Calculated properties

[DFT-r2SCAN] Mg2MoB6 (P6/mmm): zz component of the Mg electric-field-gradient tensor in its principal axis system = -0.08 ×10²¹ V/m², Mg-site field-gradient asymmetry parameter = 0.07, magnitude of the Mg quadrupole coupling constant = 0.367 MHz, highest nuclear quadrupole resonance frequency of magnesium = 0.110 MHz, zz component of the Mo electric-field-gradient tensor in its principal axis system = 4.72 ×10²¹ V/m², Mo-site field-gradient asymmetry parameter = 0.02
[r2SCAN+rVV10] CrH16C8O2Br2 (P-1): bandgap pressure coefficient αP = -125 meV/GPa, calculated slope of Eg versus the natural logarithm of volume = 2.04 eV, calculated change in the smallest direct energy gap per unit volumetric strain = 2.04 eV, log-log slope of magnetic moment versus volume = 0.08, modulus of hydrostatic compression = 16.3 GPa
[SevenNet-l3i5 (machine-learned potential)] Mg2Hg2S3Te (Pmmm): formation energy per atom = -0.55 eV/atom
[DFT-r2SCAN] AlPuF6 (Fm-3m): magnetic moment per atom = 0.62 μ_B/atom
[DFT-r2SCAN] LiYMgCl6 (P-31c): magnitude of the Cl quadrupole coupling constant = 12.6 MHz, highest nuclear quadrupole resonance frequency of chlorine = 6.41 MHz
[r2SCAN+rVV10] InGaAs2 (100) [zincblende (110)] with a HgI2 (001) overlayer: work of separation per unit area = 0.19 J m⁻², minimum interfacial distance = 3.68 Å, interface dipole Δ = 0.00 eV
[DFT-HSE06] InGa3PSb3 (Amm2), -1.5% biaxial strain in the (100) plane: strong-absorption edge at α = 10 × 10⁴ cm⁻¹ = 2.021 eV, reflectance R at λ = 589 nm = 39.26 %, RI at 589 nm = 4.264, RI at 193 nm = 1.156, extinction coefficient k at 193 nm = 2.667
[DFT-r2SCAN] La2Ni3 (Cmce): C_abs/V of a small sphere in water (400–700 nm) = 13 μm²/μm³, C_abs/V of a small sphere in water (700–1350 nm) = 4.1 μm²/μm³
[SOGGA] GaS (R3m) (remark: doubtful: it includes the strain energy of another functional's geometry): formation energy per atom = -0.64 eV/atom; vs measured: GaS (P63/mmc): formation enthalpy -196 kJ/mol
[DFT-PBE] CsGeI3 (R3m): formation energy per atom = -0.85 eV/atom
[PET-OMat-S (machine-learned potential)] KICl2 (R-3m), on the lattice of RbICl2 (remark: without LO-TO splitting): top zone-centre optical mode = 243 cm^-1
[DFT-HSE06] La2Te5O13 (P-1): calculated VBM–CBM gap = 4.35 eV